crystal  space group  experimental value  method  result
CaF2-type CoSi2  -  Sommerfeld coefficient = 3.69 mJ/(mol K²) (low-temperature specific heat)  PBEsol+DMFT  linear specific heat coefficient γ 2.610 mJ/(mol K²)
Y3AuSe2  Immm  -  r²SCAN+rVV10  distance to the convex hull 45 meV atom⁻¹; E_coh per atom 5.37 eV/atom; DOS(EF) 0.76 per eV per atom; γ_band 10.68 mJ/(mol K²); mass density 7.01 g/cm3; SOC-corrected formation energy -1.680 eV/atom